DFT results

Mn3Sn (P63/mmc) by r2SCAN meta-GGA -> crystal cohesive energy 3.26 eV atom⁻¹
kagome Fe<sub>3</sub>Sn<sub>2</sub> (R-3m) by r2SCAN+rVV10 -> crystal cohesive energy 4.30 eV atom⁻¹
corundum-type chromium(III) oxide by r2SCAN meta-GGA -> crystal cohesive energy 5.52 eV atom⁻¹ [lab value: cohesive energy = 5.56 eV per atom]